Calculated properties

When ordered Ba$_{1.5}$Sr$_{0.5}$CaWO$_{6}$ (No. 1) is calculated with r²SCAN, the average on-site force constant of Ba is 96 N/m, the average on-site force constant of Sr is 74 N/m, the average on-site force constant of Ca is 176 N/m, the average on-site force constant of W is 590 N/m and the average on-site force constant of O is 185 N/m. When Na2UO4 (Pbam) is calculated with r²SCAN, the average on-site force constant of Na is 50 N/m, the average on-site force constant of U is 693 N/m and the average on-site force constant of O is 169 N/m. We ran r²SCAN on Fe$_{2}$SrOS$_{2}$ (No. 59) and found that its average on-site force constant of Sr is 83 N/m, its average on-site force constant of Fe is 156 N/m, its average on-site force constant of O is 173 N/m and its average on-site force constant of S is 120 N/m. When Gd$_{3}$Sb$_{5}$O$_{12}$ (No. 217) is calculated with r²SCAN, the average on-site force constant of Gd is 216 N/m, the average on-site force constant of Sb is 309 N/m and the average on-site force constant of O is 179 N/m. We ran r2SCAN+U on aluminum vanadium oxide (AlVO$_{3}$) (No. 2) and found that its average on-site force constant of Al is 302 N/m, its average on-site force constant of V is 316 N/m and its average on-site force constant of O is 250 N/m. We ran r²SCAN on PtIn8O8 (Fm-3m) and found that its average on-site force constant of Pt is 258 N/m, its average on-site force constant of In is 205 N/m and its average on-site force constant of O is 173 N/m. We ran r²SCAN on strontium orthoplumbate (Sr$_{2}$PbO$_{4}$) (No. 55) and found that its average on-site force constant of Sr is 134 N/m, its average on-site force constant of Pb is 299 N/m and its average on-site force constant of O is 126 N/m. When copper cadmium gallium telluride (CuCd$_{2}$GaTe$_{4}$) (No. 121) is calculated with r2SCAN+rVV10, the average on-site force constant of Cu is 59 N/m, the average on-site force constant of Cd is 83 N/m, the average on-site force constant of Ga is 117 N/m and the average on-site force constant of Te is 118 N/m. We ran r²SCAN on zirconium antimonide (Zr$_{5}$Sb$_{4}$) (No. 193) and found that its average on-site force constant of Zr is 126 N/m and its average on-site force constant of Sb is 143 N/m. When CuK$_{2}$Cs$_{4}$Si$_{2}$O$_{8}$ (No. 136) is calculated with r²SCAN, the average on-site force constant of Cs is 41 N/m, the average on-site force constant of K is 53 N/m, the average on-site force constant of Cu is 234 N/m, the average on-site force constant of Si is 684 N/m and the average on-site force constant of O is 229 N/m. We ran r²SCAN on A15 IrTi$_{3}$ (No. 223) and found that its average on-site force constant of Ti is 113 N/m and its average on-site force constant of Ir is 156 N/m. We ran r²SCAN on copper molybdenum oxide (Cu$_{3}$Mo$_{2}$O$_{9}$) (No. 2) and found that its average on-site force constant of Cu is 208 N/m, its average on-site force constant of Mo is 930 N/m and its average on-site force constant of O is 256 N/m. We ran r²SCAN on thallium zirconium fluoride (TlZrF$_{5}$) (No. 14) and found that its average on-site force constant of Tl is 27 N/m, its average on-site force constant of Zr is 430 N/m and its average on-site force constant of F is 118 N/m. We ran r²SCAN on double perovskite OsScCa$_{2}$O$_{6}$ and found that its average on-site force constant of Ca is 115 N/m, its average on-site force constant of Sc is 257 N/m, its average on-site force constant of Os is 650 N/m and its average on-site force constant of O is 199 N/m. We ran r²SCAN on Gd2B4O9 (P-1) and found that its average on-site force constant of Gd is 212 N/m, its average on-site force constant of B is 533 N/m and its average on-site force constant of O is 365 N/m. When silver hafnium fluoride (Ag$_{6}$HfF$_{12}$) (No. 148) is calculated with r²SCAN, the average on-site force constant of Ag is 92 N/m, the average on-site force constant of Hf is 437 N/m and the average on-site force constant of F is 76 N/m.